crystal & symmetry & method & Mo 4d electron count per atom (filled states) & normalized first moment of the occupied Mo 4d projected density of states about the VBM [eV] & O 2p electron count per atom (filled states) & normalized first moment of the occupied O 2p projected density of states about the VBM [eV] \\
\hline
Rb$_{6}$UMo$_{4}$O$_{18}$ & C2/c & DFT (r2SCAN) & 3.5 & -3.22 & 4.8 & -1.62 \\